Task: estimate the DFT (r2SCAN) result for PdRu₄Zr₅ (space group P4/mmm, No. 123).
Answer: ε1 at 633 nm 0.68 and optical dielectric constant (imaginary part, 633 nm) 20

Task: estimate the r²SCAN+rVV10 result for SnBi₂AgSe₄ (space group P2/m, No. 10).
Answer: ε1 at 633 nm 13 and optical dielectric constant (imaginary part, 633 nm) 31

Task: estimate the DFT (r2SCAN) result for AlGa₄Pd (space group I4/mcm, No. 140).
Answer: ε1 at 633 nm -10 and optical dielectric constant (imaginary part, 633 nm) 45

Task: estimate the DFT (r2SCAN) result for BiZnPd₆Ba₂ (space group C2/m, No. 12).
Answer: ε1 at 633 nm 2.3 and optical dielectric constant (imaginary part, 633 nm) 21